First-principles data

| compound | symmetry | system | method | remark | result |
|---|---|---|---|---|---|
| Sc3TiMnP5 | P3m1 | - | r²SCAN+rVV10 | the magnetic order is undecided | total magnetic moment per atom 0.4 μB/atom |
| KCu2NbSe4 | Pm | tellurium on the selenium site (TeSe) (next to 1 Cu and 1 Nb), 1 in 16 | PBEsol | - | computed largest gap near E_F 1.353 eV; computed HOMO-LUMO gap 1.353 eV |
| CuSb2Xe4F20 | I-4 | - | r²SCAN+rVV10 | - | E above hull 0.0 meV atom⁻¹; energy of cohesion 2.65 eV per atom; volumetric mass density 4.24 g/cm^3; energy of formation including the spin-orbit interaction -1.642 eV per atom |
| Rh2Co3Ni | C2/m | - | HSE06 | - | lowest zone-center optical phonon frequency (negative if imaginary) 92.79 cm⁻¹ |